## rhombohedral Cu3InSnBi (space group R3, #146), constrained to the Au3InSnBi lattice
OFR2 results
remark: doubtful
density of states within about 0.2 eV of the Fermi level: 0.424 states/eV per atom

## monoclinic Mn5Fe (space group Cm, #8), +0.8% biaxial strain parallel to (100)
r2SCAN+rVV10 results
density of states within about 0.2 eV of the Fermi level: 1.182 states/eV per atom

## hexagonal ScCuSi (space group P-62m, #189), constrained to the ScRuSi lattice
DFT-LDA results
density of states within about 0.2 eV of the Fermi level: 0.626 states/eV per atom

## trigonal Nb2CuCS2 (space group P3m1, #156)
OFR2 results
density of states within about 0.2 eV of the Fermi level: 0.281 states/eV per atom

## tetragonal TaNi2Cu (space group I-4m2, #119), constrained to the ZrNi2Cu lattice
HSE06 hybrid DFT results
density of states within about 0.2 eV of the Fermi level: 0.405 states/eV per atom
spin polarisation near the Fermi level: 41.00 %
largest spin moment on one atom: 0.333 μB

## rhombohedral Ta3N2 (space group R-3c, #167)
GGA-PBEsol results
density of states within about 0.2 eV of the Fermi level: 0.450 states/eV per atom
shear modulus (Hill average): 146.6 GPa
Young's modulus (Hill average): 381.4 GPa
elastic constant C11: 519.2 GPa
elastic constant C12: 202.4 GPa
elastic constant C13: 238.5 GPa

## RhPdO2 delafossite, (10-10) surface, 3.5 Å thick
HSE06 hybrid DFT results
density of states within about 0.2 eV of the Fermi level: 0.573 states/eV per atom

## hexagonal YPt2Sn (space group P6_3/mmc, #194)
GGA-PBEsol results
density of states within about 0.2 eV of the Fermi level: 0.443 states/eV per atom

## hexagonal CsHfI3 (space group P6_3/mmc, #194)
GGA-PBEsol results
density of states within about 0.2 eV of the Fermi level: 0.558 states/eV per atom

## tetragonal FeCo3 (space group I4/mmm, #139), (100) surface, 7.0 Å thick
HSE06 hybrid DFT results
density of states within about 0.2 eV of the Fermi level: 0.281 states/eV per atom
spin polarisation near the Fermi level: -27.45 %
largest spin moment on one atom: 3.337 μB

## Ag7Al (space group I4/mmm), (100) surface, 8.1 Å film
EV93 results
density of states within about 0.2 eV of the Fermi level: 0.352 states/eV per atom

## tetragonal Mg2La2Pd (space group I4/mmm, #139)
HSEsol results
remark: doubtful
density of states within about 0.2 eV of the Fermi level: 0.676 states/eV per atom

## ScPdIn5 (space group P4/mmm)
optB88-vdW results
density of states within about 0.2 eV of the Fermi level: 0.416 states/eV per atom

## CaAuAgGe2 (space group I-4m2)
r2SCAN+rVV10 results
density of states within about 0.2 eV of the Fermi level: 0.272 states/eV per atom

## Cu2Te2S (space group C2/m), on the lattice of Ag2Te2S
HSE06 hybrid DFT results
remark: doubtful: a control may not isolate what it is meant to, or may not be quite as described
density of states within about 0.2 eV of the Fermi level: 0.361 states/eV per atom

## hexagonal Hf4C2AsSe (space group P-6m2, #187), -2.25% biaxial strain parallel to (0001)
WC results
density of states within about 0.2 eV of the Fermi level: 0.290 states/eV per atom

## cubic WMn2Ga (space group Fm-3m, #225)
r2SCAN+rVV10 results
density of states within about 0.2 eV of the Fermi level: 0.397 states/eV per atom
mean Fermi velocity: 3.865 10⁵ m/s
spin polarisation near the Fermi level: -8.14 %
largest spin moment on one atom: 3.278 μB

## trigonal PdPtSb2 (space group P-3m1, #164), (10-10) surface, 7.1 Å thick
DFT-LDA results
density of states within about 0.2 eV of the Fermi level: 0.697 states/eV per atom

## orthorhombic V2AlZn5 (space group C222, #21)
GGA-PBEsol results
density of states within about 0.2 eV of the Fermi level: 0.755 states/eV per atom
spin polarisation near the Fermi level: -11.99 %
largest spin moment on one atom: 1.794 μB

## rhombohedral NaHg (space group R-3m, #166)
DFT-LDA results
density of states within about 0.2 eV of the Fermi level: 0.431 states/eV per atom
mean Fermi velocity: 9.398 10⁵ m/s

## monoclinic HgPb2ZnTe4 (space group C2/m, #12)
r2SCAN meta-GGA results
density of states within about 0.2 eV of the Fermi level: 0.183 states/eV per atom

## AlGeSb (space group R-3m), on the lattice of GaGeSb
GGA-PBEsol results
density of states within about 0.2 eV of the Fermi level: 0.104 states/eV per atom

## MoW3 (space group Immm), +2% biaxial strain in the (010) plane
GGA-PBEsol results
density of states within about 0.2 eV of the Fermi level: 0.496 states/eV per atom
mean Fermi velocity: 7.151 10⁵ m/s
energy relative to the unstrained cell: 19.72 meV/atom
mean in-plane stress, positive in tension: 9.760 GPa

## Ti3C (space group Immm)
r2SCAN+rVV10 results
density of states within about 0.2 eV of the Fermi level: 0.864 states/eV per atom
mean Fermi velocity: 2.519 10⁵ m/s

## cubic Fe3IrN (space group Pm-3m, #221)
r2SCAN-L results
density of states within about 0.2 eV of the Fermi level: 0.935 states/eV per atom
spin polarisation near the Fermi level: -23.23 %
largest spin moment on one atom: 2.383 μB

## 1T-NbSe2 (space group P-3m1)
GFN1-xTB (tight binding) results
density of states within about 0.2 eV of the Fermi level: 1.212 states/eV per atom
mean Fermi velocity: 2.055 10⁵ m/s

## hexagonal SnZnSe2 (space group P6_3mc, #186), constrained to the SnZnS2 lattice
r2SCAN+rVV10 results
density of states within about 0.2 eV of the Fermi level: 0.040 states/eV per atom

## tetragonal BaY2O2 (space group I4/mmm, #139)
SCAN results
density of states within about 0.2 eV of the Fermi level: 0.526 states/eV per atom

## tetragonal LaIrAs (space group I4_1md, #109), -4.5% uniaxial deformation along [100], cell otherwise fixed
GGA-PBEsol results
remark: doubtful: the average over energy may be far from the value at the Fermi level itself, and can even change the other way
density of states within about 0.2 eV of the Fermi level: 0.554 states/eV per atom

## Ta5WMn4 (space group P4/mmm)
HISS results
density of states within about 0.2 eV of the Fermi level: 0.284 states/eV per atom

## tetragonal Ta4N5 (space group I4/m, #87), -4.5% uniaxial deformation along [100], cell otherwise fixed
GGA-PBEsol results
density of states within about 0.2 eV of the Fermi level: 0.169 states/eV per atom
energy relative to the unstrained cell: 49.70 meV/atom
uniaxial stress, positive in tension: -34.07 GPa

## La2ScSnN (space group P4/mmm), on the lattice of La2YSnN
GGA-PBEsol results
density of states within about 0.2 eV of the Fermi level: 0.916 states/eV per atom
Drude plasma energy (mean over directions): 3.583 eV
Drude plasma energy (in the basal plane): 3.551 eV
Drude plasma energy (along c): 3.645 eV
resistivity times mean free path, ρλ (mean over directions): 14.78 10⁻¹⁶ Ω m²
resistivity times mean free path, ρλ (in the basal plane): 15.54 10⁻¹⁶ Ω m²